DFT results

15R-SiC was studied in r2SCAN meta-GGA, where its S11 + S12 at 0 K equals 1.64 1/TPa, its compliance coefficient S13 (0 K) equals -0.14 1/TPa and its compliance coefficient S33 (0 K) equals 1.80 1/TPa. Within r2SCAN meta-GGA, L10 NiCu is found to have a S11 + S12 at 0 K of 6.48 1/TPa, a compliance coefficient S13 (0 K) of -4.66 1/TPa and a compliance coefficient S33 (0 K) of 11.1 1/TPa. Within r2SCAN meta-GGA, orthorhombic SrCuO2 is found to have a compliance coefficient S11 (0 K) of 9.98 1/TPa, a compliance coefficient S22 (0 K) of 5.56 1/TPa, a compliance coefficient S33 (0 K) of 5.42 1/TPa, a compliance coefficient S12 (0 K) of -2.13 1/TPa, a compliance coefficient S13 (0 K) of -0.62 1/TPa and a compliance coefficient S23 (0 K) of -2.11 1/TPa. ordered ZnSe0.75S0.25 (R3m) was studied in r2SCAN meta-GGA, where its S11 + S12 at 0 K equals 7.22 1/TPa, its compliance coefficient S13 (0 K) equals -2.22 1/TPa and its compliance coefficient S33 (0 K) equals 9.35 1/TPa. β-Ge3N4 was studied in r2SCAN meta-GGA, where its S11 + S12 at 0 K equals 2.31 1/TPa, its compliance coefficient S13 (0 K) equals -0.51 1/TPa and its compliance coefficient S33 (0 K) equals 2.56 1/TPa. Within r2SCAN meta-GGA, chalcopyrite-type ZnSiP2 is found to have a S11 + S12 at 0 K of 6.77 1/TPa, a compliance coefficient S13 (0 K) of -3.08 1/TPa and a compliance coefficient S33 (0 K) of 9.65 1/TPa.